Computed values

Se1 Te1 Zn2 (R3m) / r²SCAN / volume of the conventional unit cell (hexagonal axes) 307.7 Å³ / number of formula units Z 3 / volume per atom 25.64 Å³
Co2 Ge7 Y3 (Cmmm) / r²SCAN / unit cell volume (24 atoms) 434.9 Å³
Cu3 Hg4 (I4/mmm) / HISS (remark: doubtful: it relaxed to a cell whose proportions differ from the given one's by over 8%) / volume of the unit cell (Z = 2) 243.8 Å³ / volume per atom 17.42 Å³
Cu3InO3 (R-3c) / r²SCAN / unit-cell volume (hexagonal axes) 547.3 Å³ / number of formula units Z 6
Cd1 Cl2 (R-3m) / r2SCAN+D3(BJ) / volume of the conventional unit cell (hexagonal axes) 223.5 Å³ / number of atoms in the cell 9 / volume per atom 24.83 Å³
Cl1 Cr1 P1 (P3m1) / LDA / cell volume V 51.64 Å³ / number of formula units Z 1 / volume per atom 17.21 Å³
cubic perovskite BaNbO3 (Pm-3m) / BEEF-vdW / unit-cell volume 70.65 Å³ / number of atoms in the cell 5
Ag2 Mg1 Zn1 (P4/mmm) / r²SCAN / volume of the conventional unit cell (4 atoms) 66.50 Å³
HfSn2O6 (P42/mnm) / r²SCAN / unit cell volume (Z = 2) 221.0 Å³ / volume per atom 12.28 Å³
chalcopyrite CdGeAs2 / r²SCAN / cell volume V (16 atoms) 404.1 Å³
Al1 Ga1 Ta1 Zn1 (I-4m2) / r²SCAN / conventional cell volume (8 atoms) 123.0 Å³
C1 Co3 In1 (Pm-3m) / AM05 / unit cell volume 53.75 Å³ / number of formula units Z 1
Au2HgGeS2Se2 (C2) / r²SCAN / conventional cell volume 424.6 Å³ / number of formula units Z 2 / volume per atom 26.54 Å³
NiNb2N4 (Immm) / r²SCAN / unit cell volume 201.3 Å³ / number of atoms in the cell 14
As1 Ga6 P5 (C222) / r²SCAN / cell volume V 494.8 Å³ / number of atoms in the cell 24 / volume per atom 20.62 Å³
Ag1 Ti1 Zn6 (P4/mmm) / PBEsol / unit-cell volume (8 atoms) 115.4 Å³
Ge1 Pb1 S1 Te1 (Pmmn) / PET-OMAD-S (machine-learned potential) / unit-cell volume 205.1 Å³ / number of formula units Z 2
CoNiSi4 (P4/mmm) / r²SCAN / cell volume (Z = 1) 75.84 Å³
Li1 O6 Ru2 Sc1 (Pmc21) / PBEsol / conventional cell volume (20 atoms) 197.4 Å³
Lu3 Os4 Si13 (Pm-3n) / r²SCAN / cell volume V 662.8 Å³ / number of formula units Z 2
Cr1 Li2 O4 (Fddd) / PBE / unit-cell volume 805.3 Å³ / number of atoms in the cell 56
CaZnBiH (P3m1) / LDA / cell volume V (4 atoms) 77.27 Å³ / volume per atom 19.32 Å³
Au6 Mo1 Zn1 (P4/mmm) / r²SCAN / unit-cell volume (Z = 1) 138.0 Å³
La4CoO7 (C2/m) / PBE+U / cell volume V (24 atoms) 372.7 Å³ / volume per atom 15.53 Å³